At the r2SCAN+rVV10 level, C10H10FNO3S (P-1) shows an avg. Bader charge (C) of 0.31 e, an avg. Bader charge (H) of 0.14 e, an avg. Bader charge (O) of -1.24 e, an avg. Bader charge (N) of -1.36 e, an avg. Bader charge (S) of 1.25 e and an avg. Bader charge (F) of -0.69 e.
According to r2SCAN+U+rVV10, SrMnCl5 (C2/c, #15) has an avg. Bader charge (Sr) of 1.65 e, an avg. Bader charge (Mn) of 1.60 e and an avg. Bader charge (Cl) of -0.65 e.
At the DFT-r2SCAN level, CaMnB4 (Pbam, #55) shows an avg. Bader charge (Ca) of 1.35 e, an avg. Bader charge (Mn) of 0.77 e and an avg. Bader charge (B) of -0.53 e.
At the DFT-r2SCAN level, La2Ir7 (R-3m, #166) shows an avg. Bader charge (La) of 1.60 e and an avg. Bader charge (Ir) of -0.46 e.
According to r2SCAN+rVV10, HgMnGa4Se8 (C2, #5) has an avg. Bader charge (Hg) of 0.41 e, an avg. Bader charge (Mn) of 1.13 e, an avg. Bader charge (Ga) of 1.07 e and an avg. Bader charge (Se) of -0.73 e.
According to DFT-r2SCAN, ScTaFeCo (F-43m, #216) has an avg. Bader charge (Sc) of 1.47 e, an avg. Bader charge (Ta) of 0.69 e, an avg. Bader charge (Fe) of -1.07 e and an avg. Bader charge (Co) of -1.09 e.
At the DFT-r2SCAN level, Rb2SrPuO6 (Fm-3m, #225) shows an avg. Bader charge (Rb) of 0.87 e, an avg. Bader charge (Sr) of 1.65 e, an avg. Bader charge (Pu) of 2.82 e and an avg. Bader charge (O) of -1.03 e.
At the DFT-r2SCAN level, Nb5AlSb2 (I4/mcm, #140) shows an avg. Bader charge (Nb) of 0.52 e, an avg. Bader charge (Al) of -0.28 e and an avg. Bader charge (Sb) of -1.16 e.
According to DFT-r2SCAN, Hf4Mn (I4/m) has an avg. Bader charge (Hf) of 0.41 e and an avg. Bader charge (Mn) of -1.63 e.
According to DFT-r2SCAN, La2Pd3PtAs4 (P-4m2, #115) has an avg. Bader charge (La) of 1.66 e, an avg. Bader charge (Pd) of -0.43 e, an avg. Bader charge (Pt) of -0.74 e and an avg. Bader charge (As) of -0.32 e.
According to r2SCAN+rVV10, Ba3Pt2Sb4 (C2/m, #12) has an avg. Bader charge (Ba) of 1.26 e, an avg. Bader charge (Pt) of -1.09 e and an avg. Bader charge (Sb) of -0.40 e.
According to r2SCAN+rVV10, HgSn2As2 (R-3m) has an avg. Bader charge (Hg) of -0.20 e, an avg. Bader charge (Sn) of 0.58 e and an avg. Bader charge (As) of -0.48 e.
According to DFT-r2SCAN, Zn3In5 (Cmmm) has an avg. Bader charge (Zn) of -0.06 e and an avg. Bader charge (In) of 0.04 e.
At the r2SCAN+U level, LiAg2PuO4 (P2/m, #10) shows an avg. Bader charge (Li) of 0.91 e, an avg. Bader charge (Ag) of 0.53 e, an avg. Bader charge (Pu) of 2.54 e and an avg. Bader charge (O) of -1.13 e.
At the DFT-r2SCAN level, RbKGa2H8 (R-3, #148) shows an avg. Bader charge (Rb) of 0.85 e, an avg. Bader charge (K) of 0.87 e, an avg. Bader charge (Ga) of 1.03 e and an avg. Bader charge (H) of -0.47 e.
According to DFT-r2SCAN, CaCoN (P4/mmm) has an avg. Bader charge (Ca) of 1.43 e, an avg. Bader charge (Co) of 0.14 e and an avg. Bader charge (N) of -1.57 e.
According to DFT-r2SCAN, Ba3LaAl8 (R3m, #160) has an avg. Bader charge (Ba) of 0.95 e, an avg. Bader charge (La) of 1.18 e and an avg. Bader charge (Al) of -0.50 e.
According to DFT-r2SCAN, LaYIrZn (F-43m, #216) has an avg. Bader charge (La) of 1.30 e, an avg. Bader charge (Y) of 1.61 e, an avg. Bader charge (Ir) of -2.16 e and an avg. Bader charge (Zn) of -0.75 e.
According to r2SCAN+U+rVV10, Mn2ZrF8·6H2O (C2/c, #15) has an avg. Bader charge (Mn) of 1.64 e, an avg. Bader charge (Zr) of 2.89 e, an avg. Bader charge (O) of -1.28 e, an avg. Bader charge (H) of 0.65 e and an avg. Bader charge (F) of -0.79 e.
At the DFT-r2SCAN level, Zr6CON2 (R3, #146) shows an avg. Bader charge (Zr) of 1.27 e, an avg. Bader charge (C) of -2.25 e, an avg. Bader charge (O) of -1.49 e and an avg. Bader charge (N) of -1.93 e.
At the r2SCAN+U level, TiW(PO4)3 (R3c, #161) shows an avg. Bader charge (Ti) of 2.54 e, an avg. Bader charge (W) of 3.07 e, an avg. Bader charge (P) of 3.92 e and an avg. Bader charge (O) of -1.45 e.
According to r2SCAN+U, Cs2NpO2Br4 (C2/m) has an avg. Bader charge (Cs) of 0.87 e, an avg. Bader charge (Np) of 2.63 e, an avg. Bader charge (O) of -0.88 e and an avg. Bader charge (Br) of -0.66 e.
At the DFT-r2SCAN level, YbRuRhGe2 (I-4m2, #119) shows an avg. Bader charge (Yb) of 1.52 e, an avg. Bader charge (Ru) of -0.56 e, an avg. Bader charge (Rh) of -0.71 e and an avg. Bader charge (Ge) of -0.12 e.